ZnFeF<sub>5</sub> in P-1, no. 2 by r²SCAN+U → modulus of rigidity 27.8 GPa, Young's modulus E 72.3 GPa, Poisson's coefficient ν 0.30, mass per unit volume 4.09 g/cm³, bulk modulus of elasticity 53.2 GPa, Ranganathan–Ostoja-Starzewski anisotropy index 3.2
A15 Mo<sub>3</sub>Os by r²SCAN → modulus of rigidity 129 GPa, Young's modulus E 340 GPa
Ca<sub>2</sub>Si in P-62m, no. 189 by r²SCAN+rVV10 → modulus of rigidity 29 GPa, Young's modulus E 70 GPa
ordered NbW<sub>2.5</sub>Mo<sub>2.5</sub> in C2/m, no. 12 by r²SCAN → modulus of rigidity 129 GPa, Young's modulus E 334 GPa, Poisson's coefficient ν 0.30, mass per unit volume 13.6 g/cm³, bulk modulus of elasticity 276 GPa, Ranganathan–Ostoja-Starzewski anisotropy index 0.18
Ca<sub>2</sub>MgWO<sub>6</sub> in C2/m, no. 12 by r²SCAN → modulus of rigidity 82.7 GPa, Young's modulus E 209 GPa, Poisson's coefficient ν 0.27, mass per unit volume 5.49 g/cm³, bulk modulus of elasticity 148 GPa, Ranganathan–Ostoja-Starzewski anisotropy index 0.11
Ti<sub>3</sub>VZn<sub>2</sub> in P4/mmm, no. 123 by r²SCAN → modulus of rigidity 51.2 GPa, Young's modulus E 134 GPa, Poisson's coefficient ν 0.31, mass per unit volume 5.78 g/cm³, bulk modulus of elasticity 119 GPa, Ranganathan–Ostoja-Starzewski anisotropy index 3.3
C<sub>12</sub>H<sub>12</sub>CdN<sub>4</sub>O<sub>5</sub>S in P-1, no. 2 by r²SCAN+rVV10 → modulus of rigidity 4.8 GPa, Young's modulus E 13.0 GPa, Poisson's coefficient ν 0.36, mass per unit volume 1.94 g/cm³, bulk modulus of elasticity 14.0 GPa, Ranganathan–Ostoja-Starzewski anisotropy index 7.8
PdPtCuAl in Pmmm, no. 47 by r²SCAN → modulus of rigidity 84.5 GPa, Young's modulus E 222 GPa, Poisson's coefficient ν 0.31, mass per unit volume 11.9 g/cm³, bulk modulus of elasticity 197 GPa, Ranganathan–Ostoja-Starzewski anisotropy index 0.59
FeTiTe in F-43m, no. 216 by r²SCAN+rVV10 → modulus of rigidity 85 GPa, Young's modulus E 217 GPa
Sr<sub>2</sub>Sn<sub>3</sub>O<sub>8</sub> in C2/m, no. 12 by r²SCAN → modulus of rigidity 46 GPa, Young's modulus E 122 GPa
Nb<sub>4</sub>GeC<sub>3</sub> in P6<sub>3</sub>/mmc, no. 194 by r²SCAN → modulus of rigidity 132 GPa, Young's modulus E 335 GPa, Poisson's coefficient ν 0.27, mass per unit volume 7.78 g/cm³, bulk modulus of elasticity 237 GPa, Ranganathan–Ostoja-Starzewski anisotropy index 0.31
LaAuGe in P6<sub>3</sub>mc, no. 186 by r²SCAN+rVV10 → modulus of rigidity 45 GPa, Young's modulus E 115 GPa
Ag<sub>3</sub>Hg<sub>2</sub>In<sub>3</sub>Te<sub>8</sub> in P-4, no. 81 by r²SCAN+rVV10 → modulus of rigidity 13.5 GPa, Young's modulus E 36.7 GPa, Poisson's coefficient ν 0.36, mass per unit volume 6.43 g/cm³, bulk modulus of elasticity 44.3 GPa, Ranganathan–Ostoja-Starzewski anisotropy index 1.1
CuAuGa<sub>2</sub>O<sub>4</sub> in P-6m2, no. 187 by r²SCAN → modulus of rigidity 63 GPa, Young's modulus E 169 GPa
Ge2ON2 in Cmc21 by r²SCAN → modulus of rigidity 66 GPa, Young's modulus E 157 GPa
Cu<sub>11</sub>CoIn<sub>4</sub>S<sub>16</sub> in P-4m2, no. 115 by r²SCAN+rVV10 → modulus of rigidity 23 GPa, Young's modulus E 63 GPa
Cs2K2TeO5 in P42/mnm by r²SCAN → modulus of rigidity 18.2 GPa, Young's modulus E 47.6 GPa, Poisson's coefficient ν 0.30, mass per unit volume 4.52 g/cm³, bulk modulus of elasticity 39.5 GPa, Ranganathan–Ostoja-Starzewski anisotropy index 0.75
MgHg<sub>2</sub>Cd<sub>2</sub>Se<sub>5</sub> in I-4m2, no. 119 by r²SCAN+rVV10 → modulus of rigidity 14.1 GPa, Young's modulus E 38.9 GPa, Poisson's coefficient ν 0.38, mass per unit volume 6.17 g/cm³, bulk modulus of elasticity 52.9 GPa, Ranganathan–Ostoja-Starzewski anisotropy index 1.4
Ca<sub>2</sub>MgPt<sub>3</sub>Al<sub>4</sub> in P-4m2, no. 115 by r²SCAN → modulus of rigidity 23.1 GPa, Young's modulus E 64.1 GPa, Poisson's coefficient ν 0.39, mass per unit volume 6.87 g/cm³, bulk modulus of elasticity 92.7 GPa, Ranganathan–Ostoja-Starzewski anisotropy index 3.6
Ni<sub>5</sub>Zn<sub>2</sub>Ga in I4/mmm, no. 139 by r²SCAN → modulus of rigidity 67.4 GPa, Young's modulus E 180 GPa, Poisson's coefficient ν 0.34, mass per unit volume 9.07 g/cm³, bulk modulus of elasticity 186 GPa, Ranganathan–Ostoja-Starzewski anisotropy index 3.7
Ca2MgGeN in P4/mmm by r²SCAN → modulus of rigidity 51.6 GPa, Young's modulus E 123 GPa, Poisson's coefficient ν 0.19, mass per unit volume 3.21 g/cm³, bulk modulus of elasticity 65.5 GPa, Ranganathan–Ostoja-Starzewski anisotropy index 0.31
Li<sub>2</sub>NiCoO<sub>4</sub> in C2/c, no. 15 by r²SCAN+U → modulus of rigidity 96 GPa, Young's modulus E 239 GPa
C<sub>4</sub>H<sub>6</sub>Cl<sub>4</sub>Cu<sub>4</sub>N<sub>4</sub> in P2<sub>1</sub>/c, no. 14 by r²SCAN+rVV10 → modulus of rigidity 12.3 GPa, Young's modulus E 32.9 GPa, Poisson's coefficient ν 0.33, mass per unit volume 3.03 g/cm³, bulk modulus of elasticity 32.3 GPa, Ranganathan–Ostoja-Starzewski anisotropy index 0.60
Y<sub>3</sub>Cu<sub>4</sub>As<sub>4</sub>O<sub>2</sub> in I4/mmm, no. 139 by r²SCAN → modulus of rigidity 39.3 GPa, Young's modulus E 104 GPa, Poisson's coefficient ν 0.32, mass per unit volume 6.58 g/cm³, bulk modulus of elasticity 93.0 GPa, Ranganathan–Ostoja-Starzewski anisotropy index 0.28